| Crystal | Space group | System | Functional | Remark | Result | expt. |
|---|---|---|---|---|---|---|
| Ge₂In₂Y₅ | Cmce, orthorhombic | - | DFT (r2SCAN) | - | plasma energy ħω_p 2.18 eV; Fermi velocity v_F (rms) 2.68 ×10⁵ m/s; interconnect figure of merit ρλ 31.2 ×10⁻¹⁶ Ω m²; smallest principal plasma frequency 1.85 eV; largest intraband plasma frequency 2.50 eV; product of resistivity and electron mean free path along the most favourable axis 26.8 ×10⁻¹⁶ Ω m² | - |
| Au₂Ga₂Pb | P6₃/mmc, hexagonal | - | MACE-MPA-0 (machine-learned potential) | - | atomic volume 22.8 A^3/atom | - |
| NiP₄Rh₃Ru₄ | P4̄3m, cubic | - | SevenNet-0 (machine-learned potential) | - | formation energy from the elements -0.53 eV/atom | - |
| (102)-oriented Pt₆Si₅ surface | P2₁/m, monoclinic | - | DFT (r2SCAN) | - | γ_surf 1.65 J m-2 | - |
| NbIr (100)/BP (110) junction | - | - | r²SCAN+rVV10 | this method failed a lab check: work of separation | interfacial work of separation 3.42 J m-2 | - |
| F₇PuRb₂ | C2/c, monoclinic | - | r²SCAN+U | - | number of electrons in occupied 4p states per Rb atom 6.0; occupied Rb 4p band center relative to the valence band maximum -6.87 eV; number of electrons in occupied 6d states per Pu atom 1.2; occupied Pu 6d band center relative to the valence band maximum -2.96 eV; number of electrons in occupied 5f states per Pu atom 4.3; occupied Pu 5f band center relative to the valence band maximum -1.56 eV | - |
| AlAs (110)/Si (110) junction | - | - | r²SCAN+rVV10 | - | interfacial work of separation 2.56 J m-2; shortest cross-interface distance d_min 2.37 Å; interface dipole -0.52 eV | - |
| AlMgO₄V | Imma, orthorhombic | - | hybrid DFT (HSE06) | - | magnitude of the largest V magnetic moment within atomic spheres 1.51 μB | - |
| orthorhombic thallium iodide | - | - | r²SCAN shifted to the HSE06 gap with spin–orbit coupling | - | refractive index along the a axis at 589 nm 2.93; index of refraction along b at a wavelength of 589 nm 3.01; refractive index for 589 nm light polarised parallel to the c-axis 3.12 | refractive index 2.78 (at 589 nm, 298 K), refractive index 2.85 (at 546 nm, 298 K) |
| Pt (111)/CdAs₂ (100) junction, coincidence cell 2 | - | - | r²SCAN+rVV10 | this method failed a lab check: work of separation | interfacial work of separation 1.90 J m-2 | - |
| ZrTi2Ir3 | P4/mmm | - | DFT (r2SCAN) | - | distance between the nearest titanium and iridium atoms 2.61 Å; distance between the nearest zirconium and iridium atoms 2.95 Å | - |
| SNF3 | Pnma | at 4 GPa | rev-vdW-DF2 | doubtful: two programs disagree under rev-vdW-DF2 | atomic volume 12.5 A^3/atom | - |
| 36H-silicon carbide | - | - | DFT (r2SCAN) | - | number of electrons in occupied 3p states per Si atom 2.0; number of electrons in occupied 2p states per C atom 3.8; occupied C 2p band center relative to the valence band maximum -3.68 eV | - |
| GdFe4Al8 | I4/mmm | - | DFT (r2SCAN) | - | Re(ε) at 633 nm 0.65; imaginary part of the dielectric constant at a wavelength of 633 nm 18 | - |
| Se₂Ta₃Te₄ | C2/m, monoclinic | - | r²SCAN+rVV10 | - | interband ε_2 averaged over 800–2500 nm 18 | - |
| Al₃Hf₄N₃Ti₂ | C2/c, monoclinic | - | DFT (r2SCAN) | - | atomic volume 14.8 A^3/atom | - |